First-principles data

Compound; Space group; Case; Functional; Remark; Result; experiment
Zn₃Pt₂Y; Immm, No. 71; -; r2SCAN; -; ρλ figure of merit along the worst transport axis 26.5 ×10⁻¹⁶ Ω m²; -
sainfeldite (Ca₅(HAsO₄)₂(AsO₄)₂·4H₂O); -; -; r2SCAN; -; "minimum H–O interatomic distance 0.97 Å; minimum As–O interatomic distance 1.67 Å; minimum Ca–O interatomic distance 2.30 Å"; -
Nb₂Ti₆CN₇; R3̄m, No. 166; spin-orbit: if heavy; r2SCAN with the coupling to phonons; -; linear specific heat coefficient γel (r2SCAN, incl. any SOC correction) 30.44 mJ/(mol K²); -
Pb₂AgCu₃S₄Se₂; P1, No. 1; -; r2SCAN; -; mean atomic volume 23.2 Å3/atom; -
AlGaSb₂; P4̄m2, No. 115; -; r2SCAN+rVV10; -; net magnetic moment μ 0.00 μB/atom; -
mullite-type Mn₂LaO₅ (1 0 0); -; top layer LaO₂, then MnO₂, from the bulk band edges; r2SCAN+U; -; surface ionization potential 5.26 eV; -
Ca₅Te₄Se; Immm, No. 71; n-type conduction; HSE06 with spin–orbit coupling; -; "thermoelectric power (TEP) at 300 K with doping of 1e+18 per cubic centimetre -480 uV/K; thermoelectric power (TEP) at 300 K with doping of 1e+19 per cubic centimetre -284 uV/K; thermoelectric power (TEP) at 300 K with doping of 1e+20 per cubic centimetre -111 uV/K; thermoelectric power (TEP) at 300 K with doping of 1e+21 per cubic centimetre -30 uV/K"; -
bixbyite indium sesquioxide; Ia3̄, No. 206; Ga_In–Ga_In complex; HSE06; -; "association energy for (Ga_In-Ga_In)• from Ga_In× + Ga_In• (positive means attraction) 0.20 eV; association energy for (Ga_In-Ga_In)× from Ga_In× + Ga_In× (positive means attraction) -0.13 eV"; -
ZnMnSi2O6; P21/c; -; r2SCANh; -; "computed direct band gap 3.96 eV; crystal density 4.15 g cm⁻³; E_compound − E_competing phases 20 meV per atom"; -
hcp dysprosium (101̄0); -; -; r2SCAN; -; E_vac − EF 3.32 eV; Dy (P63/mmc): work function 3.1 eV
Ti₂PbO₆; C2/m, No. 12; Pbᵢ center; r2SCAN with HSE06 band edges; further charges may be stable; Ec − ε(0/+) 0.01 eV; -
FeCaSb₂O₆; R3, No. 146; -; PBEsol+SOC; -; net magnetic moment μ 0.40 μB/atom; -
GaAlIn₂Te₄; I4̄2m, No. 121; -; WC; -; formation energy -0.31 eV atom⁻¹; -
C₉H₆N₂O₃; P2₁/c, No. 14; -; r2SCAN+rVV10; -; conduction-band effective mass 22.00 m_0; -
IrRh₅Fe₂; I4/mmm, No. 139; -; r2SCAN; -; "11 component of the elastic stiffness tensor in Voigt notation 460 GPa; 12 component of the elastic stiffness tensor in Voigt notation 105 GPa; 13 component of the elastic stiffness tensor in Voigt notation 198 GPa; 33 component of the elastic stiffness tensor in Voigt notation 376 GPa; 44 component of the elastic stiffness tensor in Voigt notation 173 GPa; 66 component of the elastic stiffness tensor in Voigt notation 83.7 GPa"; -
In₃IBrCl; P2₁/m, No. 11; -; r2SCAN+rVV10; -; "ΔE_hull 14 meV per atom; cohesion energy 2.77 eV atom⁻¹; crystal density 5.02 g cm⁻³; spin-orbit-corrected formation energy per atom -0.733 eV atom⁻¹"; -